| Crystal | Symmetry | Case | Functional | Result |
|---|---|---|---|---|
| Al<sub>4</sub>GaPSb<sub>4</sub> (100) surface | Imm2, orthorhombic | film 4.3 angstroms in thickness | HSE06 | mean distance to the nearest neighbour 2.490 Å; distance between the film's outermost nuclei 3.049 Å; shortest distance between two atoms 2.295 Å |
| GaZnRuIr | F-43m, cubic | +2% biaxial (110) strain at constant perpendicular cell length | r²SCAN | mean distance to the nearest neighbour 2.618 Å; shortest distance from Ga to its first shell of neighbours 2.617 Å; longest distance from Ga to its first shell of neighbours 2.658 Å |
| V<sub>2</sub>ZrB<sub>6</sub> | P6/mmm, hexagonal | lattice fixed to that of NbV<sub>2</sub>B<sub>6</sub> | r²SCAN | mean distance to the nearest neighbour 1.900 Å; mean distance from the Zr site to its 12 nearest neighbours 2.377 Å |
| Fe3CoNi6 | P21/m | (010) surface, 8.0 Å film | r²SCAN | mean distance to the nearest neighbour 2.420 Å; distance between the film's outermost nuclei 6.116 Å; shortest distance between two atoms 2.377 Å |
| VNaCs<sub>2</sub>I<sub>6</sub> | P-3m1, trigonal | shear strain of +4.5% between the [1-100] and [0001] directions | r²SCAN | mean distance to the nearest neighbour 3.063 Å; shortest distance from Na to its first shell of neighbours 3.082 Å; longest distance from Na to its first shell of neighbours 3.117 Å |
| Y5PtS4 | I4/mmm | (100) surface, 3.9 Å film | r²SCAN | mean distance to the nearest neighbour 2.643 Å; distance between the film's outermost nuclei 2.202 Å; shortest distance between two atoms 2.605 Å |
| orpiment (As<sub>2</sub>S<sub>3</sub>) | - | -3.6% strain along [001], no Poisson relaxation | r2SCAN+D3(BJ) | mean distance to the nearest neighbour 2.256 Å; shortest distance from S to its first shell of neighbours 2.247 Å; longest distance from S to its first shell of neighbours 2.283 Å |
| Ca<sub>2</sub>SrBaSb<sub>2</sub>O | I4mm, tetragonal | -3.6% biaxial (001) strain at constant perpendicular cell length | HSE06 | mean distance to the nearest neighbour 2.767 Å; shortest distance from Ca to its first shell of neighbours 2.337 Å; longest distance from Ca to its first shell of neighbours 2.337 Å |
| Al<sub>5</sub>NbTi<sub>6</sub> | P2/m, monoclinic | shear strain of +4.5% between the [100] and [010] directions | r²SCAN | mean distance to the nearest neighbour 2.736 Å; shortest distance from Al to its first shell of neighbours 2.729 Å; longest distance from Al to its first shell of neighbours 3.027 Å |
| AuCoS2 | R-3m | (10-10) surface, 5.7 Å film | PBEsol | mean distance to the nearest neighbour 2.193 Å; distance between the film's outermost nuclei 5.650 Å; shortest distance between two atoms 2.062 Å |
| GaInBP<sub>3</sub> | P3m1, trigonal | -3% strain along [0001], no Poisson relaxation | PBEsol | mean distance to the nearest neighbour 2.174 Å; shortest distance from B to its first shell of neighbours 1.913 Å; longest distance from B to its first shell of neighbours 1.913 Å |
| RbH<sub>2</sub>I | Pmmn, orthorhombic | lattice fixed to that of CsH<sub>2</sub>I | r2SCAN+D3(BJ) | mean distance to the nearest neighbour 1.967 Å; mean distance from the Rb site to its 6 nearest neighbours 3.322 Å |